DFT results

compound & space group & case & theory & remark & result \\
\hline
GaAl5P2As4 & P3m1 & neutral Al-on-P antisite (next to 4 Al), 48-atom cell & HSE06 & - & theoretical electronic gap between occupied and empty levels 0.123 eV; max. atomic spin moment ms 0.377 μ_B \\
AuSiTe & Pnma & - & r2SCAN+rVV10 & - & wavelength of the reflectance dip 420 nm; reflectivity at the bottom of the spectral dip 35 % \\
HoCd & Pm-3m & - & r2SCAN & - & CIE 1976 lightness 75; redness (a*) 2; CIELAB yellow-blue coordinate b* 1; chroma C* 2 \\
ordered HgSe0.25S0.75 (100) & Pmn21 & - & r2SCAN+rVV10 & - & surface energy γ 0.28 J m-2 \\
CaGe(PO4)2 & C2/m & - & r2SCAN & - & strongest IR peak position 943 cm⁻¹; integrated intensity of the strongest infrared absorption band 2235 km/mol; total integrated IR intensity 9067 km/mol; max. polar LO freq. 1238 cm⁻¹ \\
ZnBeTe2 & Pmc21 & - & r2SCAN+rVV10 and r2SCAN & - & stiffness coefficient c44 26.8 GPa; stiffness coefficient c55 26.3 GPa; stiffness coefficient c66 31.3 GPa \\
LaNdH2I4 & P-6m2 & - & r2SCAN+rVV10 & - & in-plane (ab) electron effective mass 1.6 m₀; electron effective mass along the c axis 3.1 m₀ \\
LaRhSn5 & P4/mmm & - & r2SCAN & metallic, and in good metals electrons carry most of the heat & longitudinal wave speed cL 3.68 km/s; sound velocity vT (shear mode) 1.81 km/s; average acoustic velocity 2.03 km/s; Debye temperature 207 K; minimum lattice thermal conductivity 0.48 W/mK \\
Cu2S2O7 & C2/c & - & HSE06 & - & theoretical minimum direct band gap 3.91 eV; theoretical E_gap with SO coupling 3.76 eV \\
MnSi2Bi & P-1 & - & r2SCAN+rVV10 & - & net magnetic moment μ 0.00 μB per atom \\
LaY2Cu2Ga2 & R-3m & - & r2SCAN & - & real relative permittivity (n² − k²) at 633 nm 1.1; imaginary relative permittivity (2nk) at 633 nm 21 \\
hexagonal CdS (11-20) deposited on rhombohedral Ba3W2O9 (01-12) & - & - & r2SCAN+rVV10 with HSE06 band edges & - & valence band step from Ba3W2O9 to CdS 1.16 eV; conduction band step from Ba3W2O9 to CdS -1.57 eV \\
TiMoMn4 & F-43m & neutral Ti_Mo, relative to the pure elements, supercell of 24 atoms & LDA & doubtful: it includes the strain energy of another functional's geometry & defect formation enthalpy ΔHf -0.72 eV \\
P2/c YTaO4(001) on I-42m Cu2CdSnTe4(101) & - & - & r2SCAN+rVV10 & - & work of interfacial separation 0.64 J m-2; closest atomic contact across the interface 1.95 Å; interface dipole (ID) -0.29 eV \\
wurtzite AlAs & - & H_i, growth conditions giving the lowest defect formation energy & r2SCAN with HSE06 band edges & - & E_form (EF at midgap) 1.87 eV \\
Sr3Hf2O7 & Ccce & - & r2SCAN & - & V/N 14.6 Å3/atom \\
Sr3In2O6 & I4/mmm & (001)-plane biaxial strain: -0.75% & PBEsol & - & directionally averaged hole effective mass (harmonic mean) 0.886 m₀; E_strained − E_unstrained 1.439 meV atom⁻¹; mean in-plane stress σ∥ (positive = tensile) -1.808 GPa \\
Pd4Cu3In & P4/mmm & - & r2SCAN & - & average volume of palladium atoms by Bader partitioning 16.3 Å3; average volume of copper atoms by Bader partitioning 11.4 Å3; average volume of indium atoms by Bader partitioning 14.2 Å3 \\
AgZn2AlS4 & I-42m & - & HSE06 & - & theoretical minimum direct band gap 3.04 eV; theoretical E_gap with SO coupling 3.03 eV; density ρ 3.96 g/cm³; energy relative to competing phases 11 meV atom⁻¹ \\
C2H2Cu3I2N3 & P2/c & - & r2SCAN+rVV10 & - & energy separation ΔE to the next valence band 0.00 eV \\
Ba3TiNb2O9 & P-3m1 & - & r2SCAN+U & - & net magnetic moment μ 0.00 μB per atom \\
AgCoS2 & R-3m & - & HSE06+SOC & - & σa/τ (undoped, 600 K) 6.1e-05 ×10¹⁸ per Ω m s; σa/τ (undoped, 900 K) 0.0068 ×10¹⁸ per Ω m s; intrinsic c-axis conductivity normalised by the relaxation time τ at 600 K 5.9e-05 ×10¹⁸ per Ω m s; intrinsic c-axis conductivity normalised by the relaxation time τ at 900 K 0.0061 ×10¹⁸ per Ω m s \\
V3Ru4Ge & R-3m & - & r2SCAN & - & volume-normalised absorption cross-section of a small spherical particle in water over 400–700 nm 6.9 μm²/μm³; volume-normalised absorption cross-section of a small spherical particle in water over 700–1350 nm 2.3 μm²/μm³ \\
Zr3MoIn2C2 & P3m1 & - & r2SCAN & doubtful & electron-phonon mass enhancement parameter λ 0.516 \\
Sr2CuAg3 & Fmmm & - & r2SCAN & - & E_f -0.20 eV atom⁻¹ \\
TiGeO4 & Pmmm & N substituting for O (next to 3 Ge), 12.5% N & AM05 & - & total spin moment ms of the cell 1 μ_B; max. atomic spin moment ms 0.567 μ_B \\
Sr3PtAl3Ge2 & P-62m & - & r2SCAN & - & Al quadrupolar coupling constant CQ (absolute value) 6.81 MHz; highest zero-field quadrupole resonance frequency of the Al nuclei 1.96 MHz; EFG Vzz (Ge) -18.8 ×10²¹ V/m²; Ge-site field-gradient asymmetry parameter 0.00; Ge quadrupolar coupling constant CQ (absolute value) 88.9 MHz; highest zero-field quadrupole resonance frequency of the Ge nuclei 14.8 MHz \\
In2Al4PSb5 & Cm & (001)-plane biaxial strain: -2.4% & HSE06 & - & theoretical Eg^dir 1.061 eV; E_strained − E_unstrained 13.11 meV atom⁻¹; mean in-plane stress σ∥ (positive = tensile) -3.131 GPa \\
Sc2Rh3Sn & P-3m1 & - & r2SCAN & - & EFG Vzz (Sc) 0.67 ×10²¹ V/m²; Sc-site field-gradient asymmetry parameter 0.00; Sc quadrupolar coupling constant CQ (absolute value) 3.56 MHz; highest zero-field quadrupole resonance frequency of the Sc nuclei 0.763 MHz; EFG Vzz (Sn) -4.75 ×10²¹ V/m²; Sn-site field-gradient asymmetry parameter 0.00 \\
YAu4Si2 & Cmmm & - & r2SCAN & - & G-modulus 31.8 GPa; modulus of elasticity in tension 87.9 GPa; Poisson ratio (ν) 0.38; density ρ 12.1 g/cm³; bulk modulus of elasticity 122 GPa; universal anisotropy index A^U 1.2 \\
MgLa3O & Pm-3m & - & SevenNet-l3i5 (machine-learned potential) & - & GH 19.13 GPa; Hill-averaged Young's modulus 51.52 GPa; elastic tensor component C11 85.15 GPa; elastic tensor component C12 41.37 GPa; elastic tensor component C44 17.48 GPa; Voigt-Reuss-Hill Poisson ratio ν_VRH 0.347 \\
Cs3Rb3SrI8 & R-3m & - & r2SCAN+rVV10 & - & electron occupation of the 5p subshell per cesium atom 6.0; Cs 5p-band center vs. VBM (occupied states) -6.88 eV; electron occupation of the 4p subshell per rubidium atom 6.0; Rb 4p-band center vs. VBM (occupied states) -9.36 eV; electron occupation of the 5p subshell per iodine atom 5.8; I 5p-band center vs. VBM (occupied states) -0.47 eV \\